| Compound | Symmetry | Theory | D(E_F) [per eV per atom] |
|---|---|---|---|
| YRh4ZnGa2 intermetallic | P4/mmm | DFT-r2SCAN | 0.19 |
| NiPd3Au4 intermetallic | I4/mmm | DFT-r2SCAN | 0.56 |
| PdCu4 intermetallic | P4_2/m | DFT-r2SCAN | 0.30 |
| SrCaAg3 intermetallic | Cmcm | DFT-r2SCAN | 0.47 |
| Sc6AsTe3S2 | C2/m | DFT-r2SCAN | 0.44 |
| manganese chromium telluride Mn2CrTe4 | Imma | r2SCAN+rVV10 | 0.33 |
| La2Sc3Pt4 | P21/c | DFT-r2SCAN | 0.78 |
| Sr2Ag2Sn intermetallic | C2/c | DFT-r2SCAN | 0.16 |
| scandium zirconium indium oxide Sc2ZrInO | P4/mmm | DFT-r2SCAN | 0.65 |
| cadmium platinum plutonium oxide Cd2PtPuO6 | C2/m | r2SCAN+U | 0.23 |
| Hf2Pd9Bi intermetallic | P4/mmm | DFT-r2SCAN | 0.28 |
| Hf3S | Cmcm | DFT-r2SCAN | 0.60 |
| KReOBr4 | C2/m | r2SCAN+rVV10 | 0.070 |
| titanium manganese silicide TiMnSi2 | Pbam | DFT-r2SCAN | 0.31 |
| bismuth antimonide BiSb5 | Cc | r2SCAN+rVV10 | 0.029 |
| AcCd5 intermetallic | P6/mmm | DFT-r2SCAN | 0.36 |
| Nb3Mo2Ru | Cmmm | DFT-r2SCAN | 0.57 |
| Tb3Au5Zn intermetallic | Cmcm | DFT-r2SCAN | 0.64 |
| barium tantalum oxide Ba8Ta7O24 | P3m1 | DFT-r2SCAN | 0.12 |
| Mn4Sb3Te | P-6m2 | DFT-r2SCAN | 0.37 |
| bismuth nickel osmium oxide Bi2NiOsO8 | P-1 | r2SCAN+U | 0.017 |
| copper cobalt manganese selenide CuCoMnSe3 | P2_1/m | r2SCAN+rVV10 | 0.32 |
| Mg3Rh2PdIn3 intermetallic | P-62m | DFT-r2SCAN | 0.40 |
| Pt3Ga | P4/mbm | DFT-r2SCAN | 0.54 |
| spinel mercury chromium selenide | - | DFT-r2SCAN | 0.002 |
| Sc5MgPd6 intermetallic | Immm | DFT-r2SCAN | 0.54 |
| Ba2Pt2Sn intermetallic | Immm | DFT-r2SCAN | 0.52 |
| SrPd4CuSn2 intermetallic | R-3m | DFT-r2SCAN | 0.46 |
| La3Mg3Pt2Au | P-62m | DFT-r2SCAN | 0.74 |
| lanthanum manganese iridium germanide La2MnIr4Ge3 | P-4m2 | DFT-r2SCAN | 0.56 |
| YSc5Ni6 intermetallic | Cmmm | DFT-r2SCAN | 0.65 |
| holmium aluminum germanide HoAlGe | Cmcm | DFT-r2SCAN | 0.25 |